First-principles data

compound, symmetry, system, functional, remark, result
Dy(IO3)3, P21/c, "F on O's site, site 4e at 0.37 0.66 0.05", DD-RSH-CAM, 4f levels left out, (+/0) donor level above the valence band 3.34 eV; (+/0) donor level below the conduction band 2.98 eV; (0/-) acceptor level above the valence band 3.98 eV; (0/-) acceptor level below the conduction band 2.34 eV
"amorphous Sr–Ti–O (20 at.% Sr, 20 at.% Ti and 60 at.% O)", -, "interstitial Ag, mean across sites", HSE06, this method failed its lab check; a learned potential made the glass, (0/-) acceptor level above the valence band 3.94 eV; (0/-) acceptor level below the conduction band 0.86 eV; (+/-) transition level above the valence band 3.95 eV; (+/-) transition level below the conduction band 0.86 eV
wurtzite ZnO, -, N–Ag defect pair (N_O–Ag_Zn), r2SCAN, at or just beyond a band edge in HSE06, (-/2-) double acceptor level above the valence band 1.85 eV
La2(SeO3)3, Pnma, interstitial O, DD-RSH-CAM, further charges may be stable, (0/2-) transition level above the valence band 4.15 eV; (0/2-) transition level below the conduction band 2.41 eV
laurionite-type Pb(OH)I, -, C-on-O substitution, r2SCAN with HSE06 band edges, -, (-/2-) double acceptor level above the valence band 2.13 eV; (-/2-) double acceptor level below the conduction band 1.55 eV
alpha-quartz SiO2, -, Mg–C defect pair (Mg_Si–C_Si), r2SCAN, C_Si–Mg_Si(+2) can rearrange into a lower defect; the host may rearrange around C_Si–Mg_Si(+2); the host may rearrange around C_Si–Mg_Si(+1); C_Si–Mg_Si can rearrange into a lower defect, (2+/+) double donor level above the valence band -0.26 eV
zircon-type HoAsO4, -, As vacancy, r2SCAN with HSE06 band edges, 4f levels left out, (2+/+) double donor level above the valence band 1.72 eV; (2+/+) double donor level below the conduction band 4.35 eV; (+/0) donor level above the valence band 3.13 eV; (+/0) donor level below the conduction band 2.95 eV
chromatite (CaCrO4), -, F-on-O substitution, HSE06, -, (+/0) donor level above the valence band 1.95 eV; (+/0) donor level below the conduction band 1.74 eV
Bi12GeO20, I23, "N on O's site, site 8c at 0.3 0.3 0.3", HSE06, further charges may be stable, (3+/2+) triple donor level above the valence band 1.28 eV; (3+/2+) triple donor level below the conduction band 2.34 eV; (2+/-) transition level above the valence band 1.31 eV; (2+/-) transition level below the conduction band 2.31 eV
monoclinic ZnZrNb2O8, No. 3, Li-on-Zn substitution, DD-RSH-CAM, -, (0/-) acceptor level above the valence band 1.59 eV; (0/-) acceptor level below the conduction band 4.23 eV
monoclinic AgZnPO4, No. 14, interstitial H, DD-RSH-CAM, -, (+/-) transition level above the valence band 4.63 eV; (+/-) transition level below the conduction band 1.38 eV
4H-SiC, P63mc, Cl on C's site next to P on C's site, HSE06, at or just beyond a band edge in HSE06, (-/2-) double acceptor level above the valence band 3.23 eV; (-/2-) double acceptor level below the conduction band -0.09 eV
BiScTe3, R3m, Zr on Sc's site, r2SCAN+rVV10 with HSE06 band edges, -, (+/0) donor level above the valence band 0.85 eV; (+/0) donor level below the conduction band 0.43 eV
monoclinic K3Al2As3, No. 11, interstitial Al, HSE06, -, (3+/2+) triple donor level above the valence band 0.27 eV; (3+/2+) triple donor level below the conduction band 1.81 eV; (2+/+) double donor level above the valence band 0.49 eV; (2+/+) double donor level below the conduction band 1.60 eV; (+/0) donor level above the valence band 1.35 eV; (+/0) donor level below the conduction band 0.74 eV
Nb3TeI7, P3m1, "F on I's site, site 3d at 0.83 0.17 0.74", r2SCAN+rVV10 with HSE06 band edges, -, (+/0) donor level above the valence band 0.26 eV; (+/0) donor level below the conduction band 0.91 eV
orthorhombic Cu3P4S3Br3, No. 62, "Se-on-Br substitution, 8d: 0.2, 0.05, 0.84", r2SCAN with HSE06 band edges, further charges may be stable, (0/-) acceptor level above the valence band 1.31 eV; (0/-) acceptor level below the conduction band 1.40 eV
orthorhombic MgSn2O3, No. 62, interstitial Mg, HSE06, further charges may be stable, (2+/0) transition level above the valence band 1.12 eV; (2+/0) transition level below the conduction band 0.51 eV
amorphous La–O (40 at.% La and 60 at.% O), -, "Nb-on-La substitution, mean across sites", HSE06, this method failed its lab check; a learned potential made the glass, (2+/0) transition level above the valence band 3.83 eV; (2+/0) transition level below the conduction band 0.93 eV; (+/-) transition level above the valence band 4.01 eV; (+/-) transition level below the conduction band 0.75 eV
HfO2, Pca21, Ag on Hf's site, r2SCAN with HSE06 band edges, -, (+/0) donor level above the valence band 0.70 eV; (+/0) donor level below the conduction band 5.38 eV; (0/-) acceptor level above the valence band 1.33 eV; (0/-) acceptor level below the conduction band 4.75 eV; (-/2-) double acceptor level above the valence band 1.99 eV; (-/2-) double acceptor level below the conduction band 4.10 eV
wadeite (K2ZrSi3O9), -, Si-on-Zr antisite, r2SCAN with HSE06 band edges, -, (+/0) donor level above the valence band 1.41 eV; (+/0) donor level below the conduction band 5.27 eV
triclinic C21H14BrClN2, No. 2, Br vacancy, DD-RSH-CAM, -, (0/-) acceptor level above the valence band 3.94 eV; (0/-) acceptor level below the conduction band 1.43 eV
monoclinic AgCdInSe3, No. 8, Co-on-In substitution, r2SCAN+rVV10 with HSE06 band edges, -, (0/-) acceptor level above the valence band 0.18 eV; (0/-) acceptor level below the conduction band 0.55 eV
GaSe, P-6m2, interstitial H, HSE06, -, (+/-) transition level above the valence band 0.87 eV; (+/-) transition level below the conduction band 0.98 eV
amorphous Ge–O (33.3 at.% Ge and 66.7 at.% O), -, "C-on-Ge substitution, mean across sites", HSE06, this method failed its lab check; a learned potential made the glass; the carrier often lies away from the defect, (-/2-) double acceptor level above the valence band 3.99 eV; (-/2-) double acceptor level below the conduction band 1.25 eV; (0/2-) transition level above the valence band 4.94 eV; (0/2-) transition level below the conduction band 0.29 eV
monoclinic SnTaO3, No. 5, "Cl-on-O substitution, on the 4c site with fractional coordinates (0.15, 0.63, 0.34)", r2SCAN with HSE06 band edges, "Its formation energy is below zero at every Fermi level, so either the crystal takes up this defect in bulk, or a competing phase that would limit it isn't listed", (+/0) donor level above the valence band 0.06 eV; (+/0) donor level below the conduction band 0.00 eV
monoclinic Zn3TeS2, No. 9, "Ni-on-Zn substitution, 4a site at (0.04, 0.4, 0.03)", HSE06, -, (0/-) acceptor level above the valence band 1.65 eV; (0/-) acceptor level below the conduction band 0.93 eV
tetragonal CuHg2BS4, No. 82, S vacancy, r2SCAN with HSE06 band edges, further charges may be stable, (2+/0) transition level above the valence band 0.30 eV; (2+/0) transition level below the conduction band 0.96 eV
trigonal BaZnO2, No. 152, Ba vacancy, HSE06, -, (-/2-) double acceptor level above the valence band 0.64 eV; (-/2-) double acceptor level below the conduction band 3.30 eV
wurtzite AlN, P63mc, Ge on Al's site next to Sc on Al's site, PBE0, some electrons of Ge_Al–Sc_Al(-2) may be the host's own, (-/2-) double acceptor level above the valence band 5.97 eV
La3YO6, R-3, "Y vacancy, site 3a at 0 0 0", r2SCAN with HSE06 band edges, further charges may be stable, (3+/2+) triple donor level above the valence band 0.03 eV; (3+/2+) triple donor level below the conduction band 5.36 eV; (2+/+) double donor level above the valence band 0.67 eV; (2+/+) double donor level below the conduction band 4.72 eV; (+/0) donor level above the valence band 0.92 eV; (+/0) donor level below the conduction band 4.46 eV
alpha-Al2O3, R-3c, Al vacancy, HSE06, v_Al can rearrange into a lower defect, (0/-) acceptor level above the valence band 1.52 eV; (0/-) acceptor level below the conduction band 6.59 eV; (-/2-) double acceptor level above the valence band 1.65 eV; (-/2-) double acceptor level below the conduction band 6.46 eV; (2-/3-) triple acceptor level above the valence band 1.89 eV; (2-/3-) triple acceptor level below the conduction band 6.21 eV
rhombohedral Y3ScO6, No. 148, "O vacancy, on the 18f position with (x, y, z) = (0.03, 0.21, 0.4)", HSE06, further charges may be stable, (2+/+) double donor level above the valence band 3.22 eV; (2+/+) double donor level below the conduction band 2.97 eV; (+/0) donor level above the valence band 4.23 eV; (+/0) donor level below the conduction band 1.95 eV; (0/-) acceptor level above the valence band 5.77 eV; (0/-) acceptor level below the conduction band 0.42 eV